First-principles data

crystal  symmetry  theory  bulk elastic modulus [GPa]
YMgCrS4  Imma  r²SCAN  72
GaInSe<sub>2</sub>  Imm2  SevenNet-l3i5+D3(BJ) (machine-learned potential)  28
CoO<sub>2</sub>  C2/m  r2SCAN+U  130
InPd<sub>3</sub>Sr<sub>2</sub>  R-3m  GGA-PBEsol  80
AlAu<sub>6</sub>CuSr<sub>2</sub>  C2/m  r²SCAN  74
Rb<sub>3</sub>S<sub>2</sub>Se<sub>2</sub>Ta  Fmm2  GGA-PBEsol  16
AgZnGaF6  P-31c  r²SCAN  57
Cr<sub>2</sub>LiO<sub>8</sub>Y  I-4m2  r²SCAN  86
Ag<sub>4</sub>CdP<sub>12</sub>  Pbcn  r²SCAN  69
In<sub>3</sub>S<sub>6</sub>Sc  I4<sub>1</sub>/amd  r²SCAN  58
Y2Ru3Cu  R-3m  r²SCAN  147
GeOS<sub>2</sub>Sr  P2<sub>1</sub>2<sub>1</sub>2<sub>1</sub>  r²SCAN  31
CuHf<sub>4</sub>Pt  Cmmm  r²SCAN  145
AuNb<sub>2</sub>W  Cmmm  r²SCAN  212
B<sub>4</sub>N<sub>3</sub>P  Pm  GGA-PBEsol  286
CsBa2LaNi8P8  P4/nmm  r²SCAN  73
LaRhZn  Pnma  r²SCAN  87
Ca(VO)2(PO4)2  Fdd2  r2SCAN+U  124
Al<sub>2</sub>As<sub>4</sub>CdTi  I-4  r²SCAN  70
Ir<sub>2</sub>O<sub>12</sub>Y<sub>5</sub>  C2/m  r²SCAN  164
GaInSSe  Pm  PET-MAD-S 1.6+D3(BJ) (machine-learned potential)  34
IrRuW<sub>2</sub>  P4/mmm  HSEsol  375
GeSc<sub>4</sub>Te<sub>4</sub>  C2/m  r2SCAN+D4  50
MnPt<sub>6</sub>Ta  P4/mmm  r²SCAN  249
ScFe2Si2  Pbcm  r²SCAN  147
Y10Sn3As3  P-62m  r²SCAN  71
Hf<sub>2</sub>RhTi  P4/mmm  r²SCAN  143
Y6CuAl5  Cmmm  r²SCAN  67
NOY<sub>2</sub>  R-3m  MACE-MPA-0 (machine-learned potential)  144
Al<sub>2</sub>MnSi  P6<sub>3</sub>/mmc  r²SCAN  132
Ni<sub>4</sub>Y<sub>3</sub>Zn<sub>2</sub>  Amm2  r²SCAN  98
Pd<sub>3</sub>PtSc<sub>2</sub>  R-3m  HSE06  156